P213 RhSi(110) on P-4m2 AlGaAs2(112) [zincblende (110)]
functional: r²SCAN+rVV10
shortest interatomic distance across the interface: 2.35 Å
interface dipole barrier: 0.45 eV

C₂₅H₂₃NSe (C2)
functional: r²SCAN+D3(BJ)
hole effective mass (harmonic mean over directions): 3.596 mₑ

TlPtIO₆ (P312)
functional: r²SCAN
electric field gradient V_zz at O: -15.3 ×10²¹ V/m²
EFG asymmetry parameter η at the O site: 0.66
magnitude of C_Q(O): 9.49 MHz
highest zero-field quadrupole resonance frequency of the O nuclei: 2.66 MHz

Zn₃GaCr₈S₁₆ (R3m), T/K = 300
functional: r²SCAN
cubic anharmonic force as a percentage of the harmonic force at classical thermal displacements: 17
percentage of the inverse lifetime of heat-carrying phonons due to four-phonon collisions: 4
tunnelling contribution as a percentage of thermal conductivity: 2

LaYAgAl (F4̄3m)
functional: r²SCAN
unscreened Drude plasma energy: 2.21 eV
lowest plasmon frequency: 4.71 eV
optical transparency window width ΔE above the plasmon: 0.00 eV
percentage of solar radiation absorbed by an opaque slab: 45 %
T_vis of a 10 nm film: 28 %
average imaginary part of the interband relative permittivity (800–2500 nm): 38

Y₂Ir₄CuGa₃ (P4̄m2)
functional: r²SCAN
electric field gradient V_zz at Y: 2.59 ×10²¹ V/m²
EFG asymmetry parameter η at the Y site: 0.04
electric field gradient V_zz at Cu: -1.95 ×10²¹ V/m²
EFG asymmetry parameter η at the Cu site: 0.00
magnitude of C_Q(Cu): 10.4 MHz
highest zero-field quadrupole resonance frequency of the Cu nuclei: 5.19 MHz

KDy(C₂O₄)(SO₄)·H₂O(0 0 1) surface (P2₁/c), O-terminated, with 2 H (out of DyH₂), O, S, 2 O, O, Dy (out of DyH₂) and O beneath
functional: r²SCAN+rVV10
surface energy σ: 0.76 J m-2

Nb₃CoAl₃Ge₂ (P6̄2m)
functional: r²SCAN
electric field gradient V_zz at Ge: -3.92 ×10²¹ V/m²
EFG asymmetry parameter η at the Ge site: 0.00
magnitude of C_Q(Ge): 18.6 MHz
highest zero-field quadrupole resonance frequency of the Ge nuclei: 3.09 MHz

Na₂CrHf₂S₆ (C2/m)
functional: r²SCAN
average Bader volume per Na atom: 9.3 Å³
average Bader volume per Cr atom: 11.3 Å³
average Bader volume per Hf atom: 12.1 Å³
average Bader volume per S atom: 29.9 Å³

Ba₆SrMg₅ (Immm)
functional: r²SCAN
imaginary part of the dielectric constant due to interband transitions at 0.5 eV: 60
imaginary part of the dielectric constant due to interband transitions at 0.75 eV: 39
imaginary part of the dielectric constant due to interband transitions at 1 eV: 23
imaginary part of the dielectric constant due to interband transitions at 1.25 eV: 17
imaginary part of the dielectric constant due to interband transitions at 1.5 eV: 13
imaginary part of the dielectric constant due to interband transitions at 2 eV: 8.6

Rb₂Li₂ThO₄ (C2/m)
functional: r²SCAN
magnitude of C_Q(Li): 0.142 MHz
highest zero-field quadrupole resonance frequency of the Li nuclei: 0.072 MHz
electric field gradient V_zz at Th: 60.0 ×10²¹ V/m²
EFG asymmetry parameter η at the Th site: 0.02
magnitude of C_Q(Th): 4511 MHz
highest zero-field quadrupole resonance frequency of the Th nuclei: 1353 MHz

MnInAl (Pmmm)
functional: HSE06
calculated electronic band gap: 0.00 eV